Calculations on BiFeCr2O8 (space group C2/m) with HSE06 yield a theoretical minimum direct band gap of 1.73 eV and a theoretical SOC-corrected band gap of 1.61 eV. Calculations on Mn6GePo4 (space group P4/n) with HSE06 yield a theoretical minimum direct band gap of 0.81 eV. Calculations on Na3NdHo2Se6 (space group C2/m) with HSE06 (remark: 4f levels left out) yield a theoretical minimum direct band gap of 3.07 eV. With HSE06, we obtain for L21 Ru₂NbAl a theoretical minimum direct band gap of 0.33 eV and a theoretical SOC-corrected band gap of 0.17 eV. Calculations on monoclinic MgMn₂V₄O₁₂ (space group No. 5) with HSE06 yield a theoretical minimum direct band gap of 2.28 eV. With HSE06, we obtain for monoclinic Cs₂IrTe₃O₁₂ (space group No. 12) a theoretical minimum direct band gap of 1.55 eV. With HSE06, we obtain for Ag2MgSnSe4 (space group I-4) a theoretical minimum direct band gap of 1.31 eV, a theoretical SOC-corrected band gap of 1.25 eV and a theoretical Eg^dir (with SOC) of 1.25 eV. With HSE06, we obtain for hexagonal Ca₄Al₂Sb₂Se₃ (space group No. 194) a theoretical minimum direct band gap of 2.42 eV and a theoretical SOC-corrected band gap of 1.21 eV. With r2SCAN+rVV10, we obtain for monoclinic Rb₃La₂BiSe₆ (space group No. 12) a theoretical minimum direct band gap of 3.07 eV and a theoretical SOC-corrected band gap of 2.37 eV. With HSE06, we obtain for Cs2RbUS4 (space group P2/m) a theoretical minimum direct band gap of 2.22 eV. With r2SCAN+rVV10, we obtain for cubic In₃AlAs₄ (space group No. 215) a theoretical minimum direct band gap of 0.75 eV. Calculations on monoclinic Sr₂SnGeTe₄ (space group No. 10) with HSE06 yield a theoretical minimum direct band gap of 1.69 eV, a theoretical SOC-corrected band gap of 1.55 eV and a theoretical Eg^dir (with SOC) of 1.55 eV.